Calculated properties

InGa3P2As2 in Amm2 by DFT (PBEsol) → cell volume V 362.6 Å³, number of formula units Z 2
Y5Al in Cmmm by DFT (r2SCAN) → volume of the unit cell 354.2 Å³, number of atoms in the cell 12
Pb8Se5S in C2/m by DFT (PBEsol) → unit cell volume (28 atoms) 793.6 Å³
KNiPo2 in R-3m by DFT (r2SCAN) → unit cell volume (hexagonal axes) 363.8 Å³, number of atoms in the cell 12
Hf2B2O7 in P21/m by hybrid DFT (HSE06) → cell volume 214.9 Å³, number of formula units Z 2, volume per atom 9.770 Å³
MgZn2As2 in P-3m1 by DFT (r2SCAN) → cell volume 95.05 Å³, number of atoms in the cell 5
BaCuPuO5 in C2/c by DFT (r2SCAN) → unit cell volume (32 atoms) 503.4 Å³
NiSnF6 in R-3 by r2SCAN+U → cell volume (hexagonal axes, 24 atoms) 310.6 Å³
Cs2SnSe3 in Pnma by DFT (r2SCAN) → unit cell volume (Z = 4) 932.9 Å³, volume per atom 38.87 Å³
Mg2ZrPt3 in P4/mmm by DFT (r2SCAN) → unit cell volume (Z = 1) 98.34 Å³, volume per atom 16.39 Å³
AuRuF6 in P-1 by DFT (r2SCAN) → unit cell volume 114.6 Å³, number of atoms in the cell 8
palladium(II) sulfide in P42/mmc by PET-OMAD-S (machine-learned potential) → unit cell volume 73.40 Å³, number of atoms in the cell 4
PtV2Ge4 in R-3m by r2SCAN+rVV10 → unit-cell volume (hexagonal axes) 351.6 Å³, number of atoms in the cell 21, volume per atom 16.74 Å³
WCrO6 in P4/mmm by DFT (PBEsol) → volume of the conventional unit cell 102.4 Å³, number of formula units Z 1
AcCuSe2 in P21/c by DFT (r2SCAN) → unit cell volume (Z = 4) 402.2 Å³
Cs3SO4Br in P-43m by vdW-DF2 → unit cell volume 269.0 Å³, number of formula units Z 1